DFT results

Task: estimate the the study of doping limits (r2SCAN+rVV10, against HSE06's band edges) result for ZrSnO3 (R-3).
Answer: p-type doping limit above the valence-band top 0.54 eV